Calculations on Ba₂SrCa (Cmmm) with DFT-r2SCAN yield a unit cell volume of 458.2 Å³ and a number of formula units Z of 2.
With DFT-r2SCAN, we obtain for InLiO (P4/mmm) a cell volume V of 39.84 Å³ and a number of formula units Z of 1.
With rVV10, we obtain for ordered In₀.₈₇₅Ga₀.₁₂₅Se (Cm) a cell volume of 960.3 Å³ and a number of atoms in the cell of 32.
Calculations on NaMgSbO₄ (I4̄2d) with DFT-r2SCAN yield a conventional cell volume of 1354 Å³ and a number of formula units Z of 16.
Calculations on Ba₂Ga₆SiGe (Amm2) with PET-OMat-S (machine-learned potential) yield a cell volume V of 462.2 Å³ and a number of formula units Z of 2.
With PBE0, we obtain for Pb₈Ge₇MoF₄₈ (P1̄) a cell volume V (64 atoms) of 1043 Å³ and a volume per atom of 16.29 Å³.
With DFT-r2SCAN, we obtain for RhCu₆Au (Fm3̄m) a unit cell volume (Z = 4) of 401.9 Å³.
With r2SCAN+rVV10, we obtain for YSbSe4 (C2/m) a unit cell volume of 649.0 Å³ and a number of atoms in the cell of 24.
With DFT-r2SCAN, we obtain for WSiC₂ (P6₃mc) a volume of the unit cell of 93.09 Å³ and a number of atoms in the cell of 8.
With DFT-HSE06, we obtain for Ag₂SiS₃ (P2₁/c) a unit cell volume (Z = 4) of 531.4 Å³.
With DFT-PBEsol, we obtain for HfTiGe2Si2 (F222) a volume of the unit cell of 376.5 Å³ and a number of formula units Z of 4.
With DFT-HSE06, we obtain for HgBeSe₂ (I4̄2d) a unit cell volume (Z = 4) of 356.3 Å³.